non-crystalline Nb0.61Si0.39O2.305
functional: r2SCAN+rVV10
remark: a learned potential made the glass; the cells have voids; this method failed its lab check; its conductivities tend to be low
Allen–Feldman κ at 100 K: 0.350 W m-1 K-1
Allen–Feldman κ at 150 K: 0.467 W m-1 K-1
Allen–Feldman κ at 200 K: 0.549 W m-1 K-1
Allen–Feldman κ at 250 K: 0.609 W m-1 K-1
Allen–Feldman κ at 400 K: 0.718 W m-1 K-1
Allen–Feldman κ at 500 K: 0.757 W m-1 K-1

non-crystalline Se27Si17Te56
functional: r2SCAN+rVV10
remark: a learned potential made the glass; this method failed its lab check; its conductivities tend to be low
Allen–Feldman κ at 100 K: 0.112 W m-1 K-1
Allen–Feldman κ at 150 K: 0.116 W m-1 K-1
Allen–Feldman κ at 200 K: 0.118 W m-1 K-1
Allen–Feldman κ at 250 K: 0.119 W m-1 K-1
Allen–Feldman κ at 400 K: 0.121 W m-1 K-1
Allen–Feldman κ at 500 K: 0.121 W m-1 K-1

amorphous Hf49La21Zr17Al13 oxynitride with 6% N
functional: r2SCAN+rVV10
remark: a learned potential made the glass; this method failed its lab check; its conductivities tend to be low
Allen–Feldman κ at 100 K: 0.381 W m-1 K-1
Allen–Feldman κ at 150 K: 0.526 W m-1 K-1
Allen–Feldman κ at 200 K: 0.635 W m-1 K-1
Allen–Feldman κ at 250 K: 0.714 W m-1 K-1
Allen–Feldman κ at 400 K: 0.841 W m-1 K-1
Allen–Feldman κ at 500 K: 0.880 W m-1 K-1

non-crystalline Al0.69Si0.31O1.655
functional: r2SCAN+rVV10
remark: a learned potential made the glass; this method failed its lab check; its conductivities tend to be low
Allen–Feldman κ at 100 K: 0.503 W m-1 K-1
Allen–Feldman κ at 150 K: 0.766 W m-1 K-1
Allen–Feldman κ at 200 K: 0.964 W m-1 K-1
Allen–Feldman κ at 250 K: 1.11 W m-1 K-1
Allen–Feldman κ at 400 K: 1.36 W m-1 K-1
Allen–Feldman κ at 500 K: 1.44 W m-1 K-1

non-crystalline Hf0.58Si0.25Nb0.17O2.085
functional: r2SCAN+rVV10
remark: a learned potential made the glass; this method failed its lab check; its conductivities tend to be low
Allen–Feldman κ at 600 K: 0.821 W m-1 K-1

non-crystalline Si0.93Al0.07OxNy (N/(N+O) = 0.91)
functional: r2SCAN+rVV10
remark: a learned potential made the glass; this method failed its lab check; its conductivities tend to be low
Allen–Feldman κ at 600 K: 1.88 W m-1 K-1

non-crystalline In0.81Ga0.19O1.5
functional: r2SCAN+rVV10
remark: a learned potential made the glass; this method failed its lab check; its conductivities tend to be low
Allen–Feldman κ at 100 K: 0.454 W m-1 K-1
Allen–Feldman κ at 150 K: 0.596 W m-1 K-1
Allen–Feldman κ at 200 K: 0.694 W m-1 K-1
Allen–Feldman κ at 250 K: 0.760 W m-1 K-1
Allen–Feldman κ at 400 K: 0.860 W m-1 K-1
Allen–Feldman κ at 500 K: 0.889 W m-1 K-1

amorphous Al75Y25 oxide
functional: r2SCAN+rVV10
remark: a learned potential made the glass; this method failed its lab check; its conductivities tend to be low
Allen–Feldman κ at 100 K: 0.486 W m-1 K-1
Allen–Feldman κ at 150 K: 0.738 W m-1 K-1
Allen–Feldman κ at 200 K: 0.930 W m-1 K-1
Allen–Feldman κ at 250 K: 1.07 W m-1 K-1
Allen–Feldman κ at 400 K: 1.31 W m-1 K-1
Allen–Feldman κ at 500 K: 1.39 W m-1 K-1

non-crystalline Si0.7Al0.3OxNy (N/(N+O) = 0.15)
functional: r2SCAN+rVV10
remark: a learned potential made the glass; this method failed its lab check; its conductivities tend to be low
Allen–Feldman κ at 600 K: 1.28 W m-1 K-1

amorphous Zn65Zr28Ga7 oxide
functional: r2SCAN+rVV10
remark: a learned potential made the glass; this method failed its lab check; its conductivities tend to be low
Allen–Feldman κ at 600 K: 1.02 W m-1 K-1

a-B0.41Si0.4Ti0.19Ox
functional: r2SCAN+rVV10
remark: a learned potential made the glass; this method failed its lab check; its conductivities tend to be low
Allen–Feldman κ at 600 K: 0.856 W m-1 K-1

amorphous Zr51La26Ti12Si11 oxide
functional: r2SCAN+rVV10
remark: a learned potential made the glass; this method failed its lab check; its conductivities tend to be low
Allen–Feldman κ at 100 K: 0.415 W m-1 K-1
Allen–Feldman κ at 150 K: 0.577 W m-1 K-1
Allen–Feldman κ at 200 K: 0.692 W m-1 K-1
Allen–Feldman κ at 250 K: 0.773 W m-1 K-1
Allen–Feldman κ at 400 K: 0.899 W m-1 K-1
Allen–Feldman κ at 500 K: 0.938 W m-1 K-1

amorphous Si75P25 oxide
functional: r2SCAN+rVV10
remark: a learned potential made the glass; this method failed its lab check; its conductivities tend to be low
Allen–Feldman κ at 600 K: 0.976 W m-1 K-1

amorphous Si92Ca8 oxide
functional: r2SCAN+rVV10
remark: a learned potential made the glass; this method failed its lab check; its conductivities tend to be low
Allen–Feldman κ at 600 K: 1.18 W m-1 K-1

amorphous As39Ge18Te28Se15
functional: r2SCAN+rVV10
remark: a learned potential made the glass; this method failed its lab check; its conductivities tend to be low
Allen–Feldman κ at 600 K: 0.141 W m-1 K-1

non-crystalline Si–H (92 at.% Si and 8 at.% H, 2.207 g/cc)
functional: r2SCAN+rVV10
remark: a learned potential made the glass; this method failed its lab check; its conductivities tend to be low
Allen–Feldman κ at 100 K: 0.437 W m-1 K-1
Allen–Feldman κ at 150 K: 0.571 W m-1 K-1
Allen–Feldman κ at 200 K: 0.646 W m-1 K-1
Allen–Feldman κ at 250 K: 0.691 W m-1 K-1
Allen–Feldman κ at 400 K: 0.748 W m-1 K-1
Allen–Feldman κ at 500 K: 0.763 W m-1 K-1